| Formula | Space group | System | Theory | Remark | Result | lab value |
|---|---|---|---|---|---|---|
| BaMgSi | Pnma | at 600 K | r2SCAN meta-GGA | - | phonon thermal conductivity 1.2 W/m-K; k_L (no isotope scattering) 1.2 W/m-K; lattice thermal conductivity at a grain size of 100 nm 0.98 W/m-K; lattice thermal diffusivity (D_lat) 0.80 mm²/s; isochoric heat capacity per unit volume 1.46 MJ/(m³ K); mode-heat-capacity-weighted average anharmonic linewidth as a percentage of frequency 5.3 | - |
| tetragonal Y2Pt4CuAl3 | P-4m2 | - | r2SCAN meta-GGA | - | bulk modulus K 141 GPa | - |
| orthorhombic CdZn3S2Se2 | Amm2 | - | DFT (PBEsol) | - | effective mass of electrons 0.12 m_e | - |
| rhombohedral RbYIn2Br6 | R3 | - | TM | doubtful: it includes the strain energy of another functional's geometry | heat of formation -1.5 eV atom⁻¹ | - |
| TmI3 | C2/m | - | r²SCAN+rVV10 | 4f levels left out | E above hull 0.0 meV atom⁻¹; calculated density 5.53 g/cm^3; formation energy per atom including spin-orbit coupling -1.572 eV atom⁻¹ | TmI3 (trigonal, R-3): density = 5.6 g/cm³; TmI3 (β): formation enthalpy = -137.8 kcal/mol, or -1.494 eV/atom (298 K) |
| TlBiSe2 | R-3m | - | r²SCAN and r²SCAN+rVV10 | - | maximum polar-mode LO frequency ω_LO 160 cm-1 | - |
| monoclinic BAsO3 | P21/c | temp. 300 K | r²SCAN+rVV10 | - | κ_L along a in a single 100 nm grain 1.4 W/m-K; grain-interior phonon thermal conductivity parallel to b at 100 nm grain size 1.6 W/m-K; lattice thermal conductivity κ_L of an individual 100 nm crystallite along the c axis 1.9 W/m-K | - |
| tetragonal ZrMoSi | I4/mmm | - | r2SCAN meta-GGA | - | bulk modulus K 174 GPa | - |